DFT results

PBEsol run on Hf2Ir2Co2GaAl [P-4m2] finished: unit-cell volume (8 atoms) = 115.7 Å³
r2SCAN run on Ni2GaO4 [Fd-3m] finished: unit-cell volume = 549.4 Å³, number of atoms in the cell = 56
HSE06 run on LaNbO4 [Cmc21] finished: unit-cell volume = 326.0 Å³, number of atoms in the cell = 24
r2SCAN run on ScHS [P63/mmc] finished: unit-cell volume (6 atoms) = 75.54 Å³, volume per atom = 12.59 Å³
SevenNet-0 (machine-learned potential) run on CaSnS2 [P4/mmm] finished: unit-cell volume = 98.01 Å³, number of formula units Z = 1, volume per atom = 24.50 Å³
r2SCAN run on Rb2BeSiS4 [C2/c] finished: unit-cell volume (64 atoms) = 1545 Å³
r2SCAN run on Hf3ZrO8 [Pm] finished: unit-cell volume = 118.3 Å³, number of formula units Z = 1, volume per atom = 9.861 Å³
MS-PBEl run on CdAg3 [P-6m2] finished: unit-cell volume = 72.02 Å³, number of atoms in the cell = 4
r2SCAN+rVV10 run on CH3Cl [Cmc21] finished: unit-cell volume = 221.3 Å³, number of formula units Z = 4
LDA run on NiPt [P-6m2] finished: unit-cell volume (Z = 1) = 25.61 Å³
r2SCAN run on YSc2Ge [P21/m] finished: unit-cell volume = 1901 Å³, number of formula units Z = 20
r2SCAN+rVV10 run on MoVPtWSe8 [P2] finished: unit-cell volume (12 atoms) = 256.4 Å³